DFT results

Compound, Symmetry, Case, Functional, Remark, Result
Br2F8Mn, P-1, -, r2SCAN+rVV10, -, CBM effective mass 11.00 mₑ
Rh6PtGa, C2/m, -, r²SCAN, -, volume 14 Å^3/atom
SrIrGa2, R-3m, 193Ir Mössbauer spectrum, r²SCAN, -, Ir isomer shift δ (vs. Ir metal) 0.30 mm/s
MoC(11-20) on a CaNb2O6(100) substrate, -, -, r2SCAN+rVV10, -, shortest interatomic distance across the interface 2.23 Å; interface dipole potential 3.77 eV
Na3SnAs3 (sodium tin arsenide), Cm, -, r2SCAN+rVV10, -, density of states at the Fermi level with spin-orbit coupling 0.06 per eV per atom
PtNiSi2 (platinum nickel silicide), P4mm, -, AM05, -, average DOS within approximately ±0.2 eV of the Fermi level 0.265 states/eV per atom; mean magnitude of the group velocity on the Fermi surface 5.658 10⁵ m/s
Y8BTe4S3, R-3m, -, r2SCAN+rVV10, -, formation energy -1.8 eV per atom
BaCa2BiAs, P4mm, -, r2SCAN+rVV10, -, ΔE_hull 101 meV/atom; cohesive energy per atom 3.63 eV per atom; density ρ 4.17 g/cm^3; SOC-corrected formation energy -1.160 eV per atom
AlAs0.5625P0.4375/Al0.375Ga0.625As0.9375Sb0.0625 on GaAs(110), -, -, HSE06 + spin-orbit coupling, -, barrier height for electrons going from AlAs0.5625P0.4375 to Al0.375Ga0.625As0.9375Sb0.0625 0.327 eV; barrier height for holes going from AlAs0.5625P0.4375 to Al0.375Ga0.625As0.9375Sb0.0625 -0.653 eV; computed bandgap of AlAs0.5625P0.4375 1.99 eV; computed bandgap of Al0.375Ga0.625As0.9375Sb0.0625 1.66 eV
Re4Si7 (rhenium silicide), Cm, -, r2SCAN + spin-orbit coupling, "The undoped crystal's own electrons and holes change the coefficient by 10 μV/K or more up to 10¹⁹ per cm³ at 300 K, up to 10²⁰ at 600 K and up to 10²⁰ at 900 K, and the second set's often at heavier doping and lower temperature too. Those values, of which some even have their sign reversed, hang on the overlap, and on giving electrons and holes the same relaxation time. HSE06 gives these bands a gap of 0.25 eV", intrinsic thermopower at room temperature with a scattering rate proportional to the density of states 16 uV/K; intrinsic thermopower at 600 K with a scattering rate proportional to the density of states 17 uV/K; intrinsic thermopower at 900 K with a scattering rate proportional to the density of states 25 uV/K
LiCrS2, P-3m1, -, HSE, not the ground state, computed E_g 2.4 eV
Tl4SrU3O12 (thallium strontium uranium oxide), Im-3m, -, r²SCAN, -, ΔE(VB1–VB2) 0.00 eV
Hf-Mn compound Hf2Mn, I4/mmm, -, LDA (VWN), -, computed E_g 0.0 eV
largely disordered Y3Mo on amorphous Al2O3, -, -, r²SCAN, a learned potential made the glass, workfunction of the detached gate metal 2.911 eV; ideal work of separation with unrelaxed surfaces 4.700 J m-2
Sr-Mg compound Sr5Mg, C2/m, -, r²SCAN, -, C46 -1.9 GPa
ordered LaGa0.5Al0.5, Amm2, -, r²SCAN, -, reflectivity (450 nm) 59 %; reflectivity (550 nm) 57 %; reflectivity (633 nm) 53 %; reflectivity (650 nm) 52 %